Compound  Space group  Case  Functional  Remark  Electron effective mass [m₀]
orthorhombic Ba₂YFeO₅  Cmc2₁  -  r²SCAN+U  -  23.00
monoclinic CdAl₂SiO₆  C2/c  -  r²SCAN  -  0.46
Y3CrSe6  Pnnm  -  r²SCAN  -  0.45
rhombohedral Al₆BP₇  R3m  -  HSE  -  0.22
K3ScNb2O8  P-3m1  -  r²SCAN  -  1.05
monoclinic ordered Cd₀.₇₅Zn₀.₂₅Se  Cm  -  GGA-PBEsol  -  0.06
triclinic Na₂CdFeCl₆  P1  -  r²SCAN+U  -  2.30
RbTl2HoCl6  R3  -  r²SCAN+rVV10  -  1.10
BaSr2RhO6  P21/c  -  r²SCAN  -  6.60
rhombohedral Pb₈Cd(BO₃)₆  R3̄  -  r²SCAN  -  2.30
triclinic C₁₄H₄I₆N₄  P1̄  -  DFT-LDA  doubtful  5.29
Ca2ZnO3  P-3m1  -  AK13  -  0.59
monoclinic Sn₆GeF₁₆  C2/c  -  r²SCAN+rVV10  -  1.30
triclinic Ag₄SF  P1̄  -  r²SCAN  -  0.42
orthorhombic Ba₂AlSbTe₅  Cmc2₁  -  r²SCAN+rVV10  -  0.40
chalcopyrite AgGaSe₂  I4̄2d  -  HSE06 with spin-orbit coupling where it matters, over all directions  -  0.13
BaSrCdBiAs  Cmc21  -  r²SCAN+rVV10  -  0.13
monoclinic As₂TeSeBr₂  Pm  -  rVV10  doubtful  0.22
rhombohedral K₂GePoO₆  R3  -  r²SCAN  -  0.65
Ta3TeBr4Cl3  P3m1  -  r²SCAN+rVV10  -  2.50
BeCN2  I-42d  +1.5% biaxial strain in the (001) plane  GLLB-SC  doubtful: the differences between the cells may be largely numerical noise or rounding  0.95
hexagonal Cs₃NaOs₂O₉  P6₃/mmc  -  r²SCAN  -  17.00
monoclinic Cs₃BAs₂  C2/c  -  r²SCAN+rVV10  -  0.64
rhombohedral MnSc₂HfS₆  R3  -  r²SCAN  -  2.00